formula  space group  observed  functional  result
CaAl2O4  P21/m  CaAl2O4 (P21/c): formation enthalpy = -556.18 kcal/mol (298 K)  DFT-r2SCAN  E_f -3.33 eV atom⁻¹
ordered Sn0.5Ge0.5Se  Pmc21  -  r2SCAN+rVV10 and r2SCAN  stiffness coefficient c11 81.5 GPa; stiffness coefficient c12 32.2 GPa; stiffness coefficient c13 12.3 GPa; stiffness coefficient c22 36.5 GPa; stiffness coefficient c23 14.5 GPa; stiffness coefficient c33 54.6 GPa